{"formula": "La2Mg3Zn3Ge3", "sg": "P-62m", "xc": "DFT-r2SCAN", "states at the Fermi level [per eV per atom]": 0.081}
{"formula": "Cd5STe4", "sg": "R3m, #160", "case": "holes", "xc": "r²SCAN + SOC", "remark": "The undoped crystal's own electrons and holes change the coefficient by 10 μV/K or more up to 10¹⁸ per cm³ at 600 K and up to 10¹⁹ at 900 K, and the second set's often at heavier doping and lower temperature too. Those values hang on the gap, and on giving electrons and holes the same relaxation time. r2SCAN usually makes a gap too narrow. HSE06 gives these bands a gap of 0.84 eV", "Seebeck coefficient at 300 K (doping 1e+18 per cm³) [μV/K]": 367, "Seebeck coefficient at 300 K (doping 1e+19 per cm³) [μV/K]": 176, "Seebeck coefficient at 300 K (doping 1e+20 per cm³) [μV/K]": 52}
{"formula": "BaRhSeO6", "sg": "P312", "case": "on the lattice of BaRhTeO6", "xc": "optPBE-vdW", "remark": "doubtful: the average over energy may be far from the value at the Fermi level itself, and can even change the other way", "density of states within about 0.2 eV of the Fermi level [states/eV per atom]": 0.550}
{"formula": "Cs2Li2Te4Zr", "sg": "C222, #21", "xc": "DFT-HSE06", "theoretical least direct gap [eV]": 2.47, "theoretical band gap with spin-orbit coupling [eV]": 2.34, "theoretical least direct gap with spin-orbit coupling [eV]": 2.43}
{"formula": "AlFe4Si2V", "sg": "R-3m, #166", "xc": "DFT-r2SCAN", "formation energy [eV per atom]": -0.36}
{"formula": "Al2Co15Y2", "sg": "R-3m, #166", "xc": "DFT-r2SCAN", "mean Bader basin volume (Y) [Å³]": 14.1, "mean Bader basin volume (Co) [Å³]": 13.4, "mean Bader basin volume (Al) [Å³]": 7.3}
{"formula": "ZrTiPt2Si2", "sg": "R3m", "xc": "DFT-r2SCAN", "volume [Å³ per atom]": 17.9}
{"formula": "CrNiSb2", "sg": "P-3m1", "xc": "DFT-r2SCAN", "plasma frequency [eV]": 3.66, "rms Fermi velocity [×10⁵ m/s]": 4.79, "resistivity times mean free path [×10⁻¹⁶ Ω m²]": 18.8, "lowest plasma frequency [eV]": 2.73, "highest plasma frequency [eV]": 4.04, "resistivity times mean free path along best axis [×10⁻¹⁶ Ω m²]": 15.9}
{"formula": "BaO7PbV2", "sg": "P2_1/c, #14", "xc": "r²SCAN+rVV10", "formation energy [eV per atom]": -2.65}
{"formula": "Mg5S3SeTe", "sg": "Imm2, #44", "case": "shear strain of +2.25% between the [100] and [010] directions", "xc": "DFT-HSE06", "theoretical smallest direct gap [eV]": 2.811, "energy relative to the unstrained cell [meV/atom]": 0.486, "shear stress [GPa]": 0.273}
{"formula": "amorphous SiO2/largely crystalline HfO2 with a mixed oxide layer of 75% Lu and 25% Sc", "xc": "DFT-r2SCAN", "remark": "a learned potential made the glass", "threshold shift [V]": -0.256, "added thickness [Å]": 2.393, "energy per cation from its crystalline oxide [eV]": 0.218}
{"formula": "Ga4Pd3Pt", "sg": "R3, #146", "xc": "vdW-DF3-opt2", "volume [Å³ per atom]": 14.9}
{"formula": "Ag3Al2Sc", "sg": "P6_3/mmc, #194", "xc": "DFT-r2SCAN", "elastic constant (C11) [GPa]": 174, "elastic constant (C12) [GPa]": 80.9, "elastic constant (C13) [GPa]": 59.9, "elastic constant (C33) [GPa]": 139, "elastic constant (C44) [GPa]": 29.2}
{"formula": "Bi2GeO5", "sg": "Cmc2_1, #36", "case": "O monovacancy (V_O), Wyckoff 8b, (x, y, z) = (0.25, 0.01, 0.72)", "xc": "DD-RSH-CAM", "remark": "further charges may be stable", "transition level above valence band (+2/0) [eV]": 3.12, "transition level below conduction band (+2/0) [eV]": 1.76}
{"formula": "Ca3ZnO4", "sg": "Cmmm", "case": "-2.4% uniaxial strain along [001]", "xc": "DFT (LDA)", "energy relative to the unstrained cell [meV/atom]": 3.808, "uniaxial stress, positive in tension [GPa]": -4.273}
{"formula": "C14 Laves phase Ru2Sm", "xc": "DFT-r2SCAN", "interband ε2 (0.5 eV)": 84, "interband ε2 (0.75 eV)": 71, "interband ε2 (1 eV)": 57, "interband ε2 (1.25 eV)": 46, "interband ε2 (1.5 eV)": 43, "interband ε2 (2 eV)": 37}